Task: estimate the HISS result for TaNi2Si3 (P-4m2).
Answer: cell volume V (Z = 1) 83.19 Å³

Task: estimate the PBEsol result for ilmenite-type MgSnO3.
Answer: unit cell volume (hexagonal axes, Z = 6) 340.3 Å³ and volume per atom 11.34 Å³

Task: estimate the LDA result for Ti3InAl2 (P4/mmm).
Answer: unit cell volume 96.69 Å³ and number of atoms in the cell 6

Task: estimate the PBEsol result for Ge6S5Te (C2/m).
Answer: unit cell volume 484.4 Å³, number of formula units Z 2 and volume per atom 20.18 Å³

Q: What does r2SCAN give for Cs2NiSbP (P21/m)?
A: The unit-cell volume (10 atoms) is 340.4 Å³ and the volume per atom is 34.04 Å³.

Q: What does r2SCAN give for Rh3Ir (P63/mmc)?
A: The cell volume (8 atoms) is 111.0 Å³.

Q: What does r2SCAN give for Pd3Au (P63/mmc)?
A: The volume of the conventional unit cell is 125.0 Å³ and the number of formula units Z is 2.

Q: What does r2SCAN give for L10 NiFe (P4/mmm)?
A: The cell volume V (Z = 1) is 22.30 Å³.

Task: estimate the HSEsol result for ZrSnTe (P4/nmm).
Answer: unit cell volume 140.8 Å³ and number of atoms in the cell 6

Q: What does r2SCAN give for TaWAl6 (Cmmm)?
A: The unit-cell volume is 243.9 Å³ and the number of atoms in the cell is 16.

Task: estimate the r2SCAN result for Ti4InSiC2 (P-6m2).
Answer: unit cell volume 111.5 Å³ and number of formula units Z 1

Q: What does r2SCAN give for full-Heusler Ba2HgPb?
A: The unit cell volume is 612.3 Å³, the number of formula units Z is 4 and the volume per atom is 38.27 Å³.

Task: estimate the WC result for Sn (Ia-3).
Answer: cell volume 499.4 Å³ and number of atoms in the cell 16

Q: What does r2SCAN give for Sr4Zn3Al3Si17 (R3c)?
A: The volume of the conventional unit cell (hexagonal axes) is 3426 Å³ and the number of atoms in the cell is 162.

Q: What does r2SCAN give for Cd2Hg2Se3Te (P3m1)?
A: The unit cell volume is 246.0 Å³ and the number of formula units Z is 1.

Q: What does PBEsol give for CsThS2 (R-3m)?
A: The unit cell volume (hexagonal axes, 12 atoms) is 350.0 Å³ and the volume per atom is 29.17 Å³.

Q: What does PBE give for Cu2SeS4 (C2)?
A: The unit-cell volume (14 atoms) is 434.6 Å³.

Q: What does LDA give for D022 TaAl3?
A: The cell volume is 121.5 Å³ and the number of formula units Z is 2.

Q: What does r2SCAN+D3(BJ) give for Zr2NbS3Te3 (P3m1)?
A: The unit cell volume (9 atoms) is 226.2 Å³.

Q: What does r2SCAN+rVV10 give for CsHgSb (P-6m2)?
A: The unit cell volume (Z = 1) is 118.1 Å³.

Q: What does r2SCAN+D3(BJ) give for TiMo2S5Se (P3m1)?
A: The unit cell volume is 167.0 Å³, the number of atoms in the cell is 9 and the volume per atom is 18.56 Å³.

Task: estimate the PBE result for AuAsO2 (R-3m).
Answer: cell volume (hexagonal axes) 178.1 Å³, number of atoms in the cell 12 and volume per atom 14.84 Å³

Task: estimate the PET-OMat-S+D3(BJ) (machine-learned potential) result for SnGeSe4 (C2/m).
Answer: conventional cell volume (12 atoms) 286.3 Å³

Task: estimate the PBEsol result for Sr3CaAu2Zn6 (Pm).
Answer: unit cell volume (12 atoms) 264.1 Å³